According to MACE-MPA-0 (machine-learned potential), InFeAg2O4 (C2/m) has a volume of the unit cell (16 atoms) of 226.5 Å³.
According to r²SCAN, Zn8TeSe4S3 (P3m1) has a volume of the unit cell of 355.7 Å³, a number of formula units Z of 1 and a volume per atom of 22.23 Å³.
At the PBEsol level, GaInNAs (R3m) shows a volume of the unit cell (hexagonal axes, Z = 3) of 225.8 Å³.
According to r²SCAN+D3(BJ), Ge3SSe3Te2 (P3m1) has a volume of the unit cell (Z = 1) of 216.3 Å³.
At the PET-OMat-S (machine-learned potential) level, BiCrO3 (Pm-3m) shows a volume of the unit cell (5 atoms) of 59.71 Å³.
At the LDA level, rock-salt gallium telluride shows a volume of the unit cell (8 atoms) of 193.0 Å³.
According to PBE, Ba2SrPBi (P4/mmm) has a volume of the unit cell of 196.6 Å³ and a number of formula units Z of 1.
According to LDA, tolovkite (IrSbS) (P2_13) has a volume of the unit cell (Z = 4) of 213.6 Å³.
At the PBEsol level, Sn2GaPtBa (I4mm) shows a volume of the unit cell of 245.6 Å³ and a number of atoms in the cell of 10.
According to r²SCANh, α-beryllium hydride has a volume of the unit cell of 280.1 Å³ and a number of formula units Z of 12.
According to r²SCAN, silver indium sulfide (R-3m) has a volume of the unit cell (hexagonal axes, Z = 3) of 239.3 Å³.
According to r²SCAN+rVV10, InAsTe3 (P2_1/m) has a volume of the unit cell (10 atoms) of 300.9 Å³ and a volume per atom of 30.09 Å³.
At the r²SCAN level, beta-CuCNS (R3m) shows a volume of the unit cell (hexagonal axes) of 203.3 Å³, a number of atoms in the cell of 12 and a volume per atom of 16.94 Å³.
According to r²SCAN+rVV10, SrGe5P6Se18 (Pc) has a volume of the unit cell of 1534 Å³ and a number of atoms in the cell of 60.
At the PBE level, SnCaSc2O6 (R3) shows a volume of the unit cell (hexagonal axes, Z = 3) of 384.5 Å³.
According to PET-OMAD-S (machine-learned potential), RhNb (P2/m) has a volume of the unit cell (6 atoms) of 92.17 Å³.
According to r²SCAN, Li5Tc3O13 (P63) has a volume of the unit cell of 581.7 Å³ and a number of formula units Z of 2.
According to HSE06, IrBiS (P2_13) has a volume of the unit cell (Z = 4) of 232.2 Å³.
At the PBEsol level, Ba2AgSb (R3m) shows a volume of the unit cell (hexagonal axes, Z = 3) of 501.5 Å³.
At the r²SCAN+D3(BJ)-ATM+SOC level, MoSn3S8 (P-6m2) shows a volume of the unit cell of 258.8 Å³ and a number of atoms in the cell of 12.
At the WC level, VPt (P4/nmm) shows a volume of the unit cell of 57.22 Å³, a number of atoms in the cell of 4 and a volume per atom of 14.31 Å³.
According to MACE-MPA-0+D3(BJ) (machine-learned potential), Ga2InScO6 (R3) has a volume of the unit cell (hexagonal axes, 30 atoms) of 329.4 Å³ and a volume per atom of 10.98 Å³.
According to PET-OMat-S (machine-learned potential), CoFePd2 (Pmm2) has a volume of the unit cell of 54.49 Å³ and a number of formula units Z of 1.
According to GFN1-xTB (tight binding), Ti8Li3O16 (P-4m2) has a volume of the unit cell of 231.6 Å³, a number of formula units Z of 1 and a volume per atom of 8.580 Å³.